DFT results

BiSnTe (No. 164) / r2SCAN / magnetic moment 0.00 μB per formula unit
Tm3UPt12 (No. 123) / r2SCAN (remark: 4f moments left out; the magnetic order is undecided) / magnetic moment per formula unit 1.57 μB
CuFeSe4 (P21/c) / r2SCAN / net magnetic moment 0.00 μB per formula unit
WMoS4 (No. 187) / r2SCAN / net magnetic moment 0.00 μB per formula unit
LaVO3 (Imma) / r2SCAN+U / magnetic moment 0.00 μB/formula unit
Ti11O14 (No. 2) / r2SCAN+U / magnetic moment 0.00 μB per formula unit
TeOF2 (No. 4) / r2SCAN / net moment per formula unit 0.00 μB
CaPdIn2 (Cmcm) / r2SCAN / magnetic moment 0.00 μB per formula unit
Fe2PdAs2Se4 (P21/c) / r2SCAN+rVV10 / magnetic moment 0.00 μB per formula unit
Li3Zn4NbS8 (P-4) / r2SCAN / magnetic moment 0.00 μB per formula unit
RbPu(AsO4)2 (No. 12) / r2SCAN+U / magnetic moment per formula unit 3.0 μB
SrZr2NbTe2 (No. 123) / r2SCAN+rVV10 / magnetic moment 0.00 μB per formula unit
Ta2Zn3Al14Si (C2/m) / r2SCAN / net magnetic moment 0.00 μB per formula unit
Zn2AlPS2 (R3m) / PBE / magnetic moment per formula unit 0.00 μB
MnPdS2 (No. 166) / HISS (remark: other calculations of this phase find no net moment) / total magnetic moment 3.53 μB per formula unit
Fe3GaSb2 (No. 191) / HSE12 / magnetic moment 0.00 μB/formula unit